formula & space group & functional & remark & result \\
\hline
yttrium iridium boride YIrB & Pnma & r²SCAN & - & total magnetic moment per formula unit 0.00 μB \\
Nb-Mn compound NbMn2 & P63/mmc & HSE06+D3 & in its own antiferromagnetic order & total spin moment per formula unit 0.00 μB \\
Mn-Fe-Pt-Ni compound MnFe3PtNi & Pmm2 & rev-vdW-DF2 & doubtful; another spin order may be lower & magnetic moment 5.56 μB per formula unit \\
Zr-Ni-Sn compound Zr4Ni5Sn4 & P-43m & GGA-PBE & - & net moment per formula unit 0.00 μB \\
Th3ON2Te3 & P-4m2 & r2SCAN+rVV10 & - & net moment per formula unit 0.00 μB \\
hafnium zirconium oxide HfZr3O8 & I-42m & PBE0 & - & magnetic moment per formula unit 0.00 μB \\
K-Tl-Bi compound K3Tl3Bi2 & Cmcm & r²SCAN & - & magnetic moment per formula unit 0.00 μB \\
clinopyroxene CaFeSi2O6 & - & r2SCAN+U & - & net moment 0.00 μB/formula unit \\
cesium lithium plutonium fluoride CsLiPu2F8 & P2/m & r²SCAN & - & total spin moment per formula unit 10.00 μB \\
Mg-Mn-Ga compound MgMnGa & P21/m & r²SCAN & - & net moment 0.00 μB/formula unit \\
CsGeIO6 & P312 & r²SCAN & - & total magnetic moment 0.00 μB per formula unit \\
Mo-Al compound MoAl5 & P6322 & r²SCAN & - & net moment 0.00 μB per formula unit \\